W3TeS5 (P321)
functional: r2SCAN+rVV10
unit cell volume: 354.1 Å³
number of atoms in the cell: 18

AlIn3N2PAs (P1, No. 1)
functional: DFT-PBEsol
unit cell volume: 150.4 Å³
number of atoms in the cell: 8

AcMgAgSb2 (P3m1)
functional: r2SCAN+rVV10
unit cell volume: 148.2 Å³
number of atoms in the cell: 5

ZnNiP (I4/mmm, No. 139)
functional: DFT (LDA)
unit cell volume (12 atoms): 149.4 Å³
volume per atom: 12.45 Å³

Tl4Ga4S3Se5 (P3m1, No. 156)
functional: DFT (LDA)
unit cell volume: 401.5 Å³
number of formula units Z: 1

Y6PtBi2 (P-62m)
functional: r2SCAN+rVV10
unit cell volume: 253.3 Å³
number of atoms in the cell: 9

TaNb2Te6 (C2/m)
functional: r2SCAN+rVV10
unit cell volume: 479.2 Å³
number of atoms in the cell: 18
volume per atom: 26.62 Å³

LaRhSi3 (I4mm)
functional: PET-OMat-S (machine-learned potential)
unit cell volume (Z = 2): 181.5 Å³

Ti3PdAl4 (P4/mmm, No. 123)
functional: DFT-r2SCAN
unit cell volume: 125.0 Å³
number of atoms in the cell: 8

Mn3Si (Fm-3m)
functional: DFT-PBEsol
remark: doubtful
unit cell volume: 173.9 Å³
number of atoms in the cell: 16

Mo2SSe2Te (P3m1, No. 156)
functional: PBE+D3(BJ)
unit cell volume: 120.1 Å³
number of atoms in the cell: 6

MnUI6 (P-31m)
functional: r2SCAN+U+rVV10
unit cell volume: 327.4 Å³
number of formula units Z: 1
volume per atom: 40.92 Å³

Zr2N2O (I4/mmm, No. 139)
functional: DFT-PBE
unit cell volume (10 atoms): 179.6 Å³
volume per atom: 17.96 Å³

Y2CrN (C2/m, No. 12)
functional: PET-OMat-S (machine-learned potential)
unit cell volume (Z = 2): 160.5 Å³

NbWGeSi3 (Amm2)
functional: DFT-PBEsol
unit cell volume: 171.4 Å³
number of atoms in the cell: 12
volume per atom: 14.28 Å³

LaLuSe2 (R-3m)
functional: DFT-r2SCAN
unit cell volume (hexagonal axes): 301.7 Å³
number of formula units Z: 3

Sr2Ag3AlSn4 (P-4m2, No. 115)
functional: DFT-r2SCAN
unit cell volume: 252.6 Å³
number of formula units Z: 1

MgHg5S6 (P3m1, No. 156)
functional: PET-OMat-S (machine-learned potential)
unit cell volume: 315.9 Å³
number of formula units Z: 1
volume per atom: 26.33 Å³

Ag2ZrF7 (C2/c, No. 15)
functional: r2SCAN+rVV10
unit cell volume (Z = 4): 468.0 Å³

TaAu (P4/mmm)
functional: DFT-r2SCAN
unit cell volume: 34.61 Å³
number of formula units Z: 1

IrSiP (Pmn21, No. 31)
functional: DFT-r2SCAN
unit cell volume (Z = 2): 90.96 Å³

Mo2Co3Al (P4/mmm, No. 123)
functional: DFT-PBEsol
unit cell volume (Z = 1): 72.38 Å³

Sc2IrAl (P4/mmm)
functional: DFT-r2SCAN
unit cell volume (Z = 1): 71.44 Å³
volume per atom: 17.86 Å³

LuTi2Ir2 (I4/mmm, No. 139)
functional: DFT-HSE06
unit cell volume (10 atoms): 188.1 Å³
volume per atom: 18.81 Å³